Computed values

Formula; Symmetry; Method; Remark; Result
SSe2TeZn4; I-42m; r2SCAN meta-GGA; -; "lattice thermal conductivity κ_a at 300 K from r2SCAN BTE calculations 12.46 W/m·K; b-axis lattice thermal conductivity at 300 K from the Boltzmann transport equation with r2SCAN 12.46 W/m·K; c-axis κ_lat at 300 K from first-principles Boltzmann transport (r²SCAN) 12.80 W/m·K; phonon mean free path at 50% cumulative lattice thermal conductivity at 300 K (BTE, r2SCAN) 180.3 nm; isotopically pure average lattice thermal conductivity at 300 K (r2SCAN, BTE) 13.13 W/m·K; r2SCAN BTE 4ph share of heat-carrying phonon scattering at T = 300 K 14.1 %"
Al2N4OSiW; P63mc; r2SCAN+rVV10; -; "lattice thermal conductivity κ_a at 300 K from r2SCAN BTE calculations 191.65 W/m·K; b-axis lattice thermal conductivity at 300 K from the Boltzmann transport equation with r2SCAN 191.65 W/m·K; c-axis κ_lat at 300 K from first-principles Boltzmann transport (r²SCAN) 9.54 W/m·K; phonon mean free path at 50% cumulative lattice thermal conductivity at 300 K (BTE, r2SCAN) 148.9 nm; isotopically pure average lattice thermal conductivity at 300 K (r2SCAN, BTE) 135.84 W/m·K; r2SCAN BTE 4ph share of heat-carrying phonon scattering at T = 300 K 1.8 %"
Al4Ca2O11Y2; Cm; r2SCAN meta-GGA; -; "lattice thermal conductivity κ_a at 300 K from r2SCAN BTE calculations 2.72 W/m·K; b-axis lattice thermal conductivity at 300 K from the Boltzmann transport equation with r2SCAN 3.16 W/m·K; c-axis κ_lat at 300 K from first-principles Boltzmann transport (r²SCAN) 2.92 W/m·K; phonon mean free path at 50% cumulative lattice thermal conductivity at 300 K (BTE, r2SCAN) 19.6 nm; isotopically pure average lattice thermal conductivity at 300 K (r2SCAN, BTE) 2.94 W/m·K; r2SCAN BTE 4ph share of heat-carrying phonon scattering at T = 300 K 11.5 %"
Al2AsCuSe2; I-4m2; r2SCAN+rVV10; -; "lattice thermal conductivity κ_a at 300 K from r2SCAN BTE calculations 10.69 W/m·K; b-axis lattice thermal conductivity at 300 K from the Boltzmann transport equation with r2SCAN 10.69 W/m·K; c-axis κ_lat at 300 K from first-principles Boltzmann transport (r²SCAN) 5.17 W/m·K; phonon mean free path at 50% cumulative lattice thermal conductivity at 300 K (BTE, r2SCAN) 87.4 nm; isotopically pure average lattice thermal conductivity at 300 K (r2SCAN, BTE) 8.99 W/m·K; r2SCAN BTE 4ph share of heat-carrying phonon scattering at T = 300 K 18.0 %"
MgCdSeS; P3m1; r2SCAN+rVV10; -; "lattice thermal conductivity κ_a at 300 K from r2SCAN BTE calculations 10.08 W/m·K; b-axis lattice thermal conductivity at 300 K from the Boltzmann transport equation with r2SCAN 10.08 W/m·K; c-axis κ_lat at 300 K from first-principles Boltzmann transport (r²SCAN) 6.87 W/m·K; phonon mean free path at 50% cumulative lattice thermal conductivity at 300 K (BTE, r2SCAN) 32.4 nm; isotopically pure average lattice thermal conductivity at 300 K (r2SCAN, BTE) 9.31 W/m·K; r2SCAN BTE 4ph share of heat-carrying phonon scattering at T = 300 K 21.0 %"
MgMnO3; R-3; r2SCAN meta-GGA; without scattering by spins; "lattice thermal conductivity κ_a at 300 K from r2SCAN BTE calculations 22.27 W/m·K; b-axis lattice thermal conductivity at 300 K from the Boltzmann transport equation with r2SCAN 22.27 W/m·K; c-axis κ_lat at 300 K from first-principles Boltzmann transport (r²SCAN) 17.63 W/m·K; isotopically pure average lattice thermal conductivity at 300 K (r2SCAN, BTE) 20.98 W/m·K; largest principal value of the r2SCAN BTE lattice thermal conductivity tensor at 300 K 22.27 W/m·K"
Cl5LaRb2; Pnma; r2SCAN meta-GGA; -; "lattice thermal conductivity κ_a at 300 K from r2SCAN BTE calculations 0.46 W/m·K; b-axis lattice thermal conductivity at 300 K from the Boltzmann transport equation with r2SCAN 0.71 W/m·K; c-axis κ_lat at 300 K from first-principles Boltzmann transport (r²SCAN) 0.48 W/m·K; phonon mean free path at 50% cumulative lattice thermal conductivity at 300 K (BTE, r2SCAN) 10.1 nm; isotopically pure average lattice thermal conductivity at 300 K (r2SCAN, BTE) 0.55 W/m·K; r2SCAN BTE 4ph share of heat-carrying phonon scattering at T = 300 K 14.9 %"
Se3Sr; Pca21; r2SCAN+rVV10; -; "lattice thermal conductivity κ_a at 300 K from r2SCAN BTE calculations 0.58 W/m·K; b-axis lattice thermal conductivity at 300 K from the Boltzmann transport equation with r2SCAN 0.62 W/m·K; c-axis κ_lat at 300 K from first-principles Boltzmann transport (r²SCAN) 0.57 W/m·K; phonon mean free path at 50% cumulative lattice thermal conductivity at 300 K (BTE, r2SCAN) 15.6 nm; isotopically pure average lattice thermal conductivity at 300 K (r2SCAN, BTE) 0.59 W/m·K; r2SCAN BTE 4ph share of heat-carrying phonon scattering at T = 300 K 7.5 %"
MgTe4Zn3; I-42m; r2SCAN+rVV10; -; "lattice thermal conductivity κ_a at 300 K from r2SCAN BTE calculations 12.97 W/m·K; b-axis lattice thermal conductivity at 300 K from the Boltzmann transport equation with r2SCAN 12.97 W/m·K; c-axis κ_lat at 300 K from first-principles Boltzmann transport (r²SCAN) 12.57 W/m·K; phonon mean free path at 50% cumulative lattice thermal conductivity at 300 K (BTE, r2SCAN) 395.0 nm; isotopically pure average lattice thermal conductivity at 300 K (r2SCAN, BTE) 13.21 W/m·K; r2SCAN BTE 4ph share of heat-carrying phonon scattering at T = 300 K 21.7 %"
diindium trisulfide; R-3c; r2SCAN+rVV10; -; "lattice thermal conductivity κ_a at 300 K from r2SCAN BTE calculations 3.81 W/m·K; b-axis lattice thermal conductivity at 300 K from the Boltzmann transport equation with r2SCAN 3.81 W/m·K; c-axis κ_lat at 300 K from first-principles Boltzmann transport (r²SCAN) 4.79 W/m·K; phonon mean free path at 50% cumulative lattice thermal conductivity at 300 K (BTE, r2SCAN) 64.1 nm; isotopically pure average lattice thermal conductivity at 300 K (r2SCAN, BTE) 4.14 W/m·K; r2SCAN BTE 4ph share of heat-carrying phonon scattering at T = 300 K 8.2 %"
IrLaO3; Pnma; r2SCAN meta-GGA; -; "lattice thermal conductivity κ_a at 300 K from r2SCAN BTE calculations 7.50 W/m·K; b-axis lattice thermal conductivity at 300 K from the Boltzmann transport equation with r2SCAN 6.00 W/m·K; c-axis κ_lat at 300 K from first-principles Boltzmann transport (r²SCAN) 6.44 W/m·K; phonon mean free path at 50% cumulative lattice thermal conductivity at 300 K (BTE, r2SCAN) 25.9 nm; isotopically pure average lattice thermal conductivity at 300 K (r2SCAN, BTE) 6.68 W/m·K; r2SCAN BTE 4ph share of heat-carrying phonon scattering at T = 300 K 5.7 %"
Bi2Mg4O9; P-3c1; r2SCAN meta-GGA; -; "lattice thermal conductivity κ_a at 300 K from r2SCAN BTE calculations 7.49 W/m·K; b-axis lattice thermal conductivity at 300 K from the Boltzmann transport equation with r2SCAN 7.49 W/m·K; c-axis κ_lat at 300 K from first-principles Boltzmann transport (r²SCAN) 9.07 W/m·K; phonon mean free path at 50% cumulative lattice thermal conductivity at 300 K (BTE, r2SCAN) 95.0 nm; isotopically pure average lattice thermal conductivity at 300 K (r2SCAN, BTE) 8.09 W/m·K; r2SCAN BTE 4ph share of heat-carrying phonon scattering at T = 300 K 2.8 %"
Bi4STe5; Cm; r2SCAN+rVV10; -; "lattice thermal conductivity κ_a at 300 K from r2SCAN BTE calculations 0.48 W/m·K; b-axis lattice thermal conductivity at 300 K from the Boltzmann transport equation with r2SCAN 1.41 W/m·K; c-axis κ_lat at 300 K from first-principles Boltzmann transport (r²SCAN) 1.32 W/m·K; phonon mean free path at 50% cumulative lattice thermal conductivity at 300 K (BTE, r2SCAN) 28.5 nm; isotopically pure average lattice thermal conductivity at 300 K (r2SCAN, BTE) 1.07 W/m·K; r2SCAN BTE 4ph share of heat-carrying phonon scattering at T = 300 K 9.3 %"
ScAlCO; P63mc; r2SCAN meta-GGA; -; "lattice thermal conductivity κ_a at 300 K from r2SCAN BTE calculations 27.71 W/m·K; b-axis lattice thermal conductivity at 300 K from the Boltzmann transport equation with r2SCAN 27.71 W/m·K; c-axis κ_lat at 300 K from first-principles Boltzmann transport (r²SCAN) 23.79 W/m·K; phonon mean free path at 50% cumulative lattice thermal conductivity at 300 K (BTE, r2SCAN) 55.5 nm; isotopically pure average lattice thermal conductivity at 300 K (r2SCAN, BTE) 26.43 W/m·K; r2SCAN BTE 4ph share of heat-carrying phonon scattering at T = 300 K 3.4 %"
Ag2MgGeTe4; Pc; r2SCAN meta-GGA; -; "lattice thermal conductivity κ_a at 300 K from r2SCAN BTE calculations 0.79 W/m·K; b-axis lattice thermal conductivity at 300 K from the Boltzmann transport equation with r2SCAN 0.67 W/m·K; c-axis κ_lat at 300 K from first-principles Boltzmann transport (r²SCAN) 0.83 W/m·K; phonon mean free path at 50% cumulative lattice thermal conductivity at 300 K (BTE, r2SCAN) 57.2 nm; isotopically pure average lattice thermal conductivity at 300 K (r2SCAN, BTE) 0.77 W/m·K; r2SCAN BTE 4ph share of heat-carrying phonon scattering at T = 300 K 26.1 %"
Hf3O8Sr2; C2/m; r2SCAN meta-GGA; -; "lattice thermal conductivity κ_a at 300 K from r2SCAN BTE calculations 5.44 W/m·K; b-axis lattice thermal conductivity at 300 K from the Boltzmann transport equation with r2SCAN 7.30 W/m·K; c-axis κ_lat at 300 K from first-principles Boltzmann transport (r²SCAN) 8.52 W/m·K; phonon mean free path at 50% cumulative lattice thermal conductivity at 300 K (BTE, r2SCAN) 72.8 nm; isotopically pure average lattice thermal conductivity at 300 K (r2SCAN, BTE) 7.04 W/m·K; r2SCAN BTE 4ph share of heat-carrying phonon scattering at T = 300 K 3.0 %"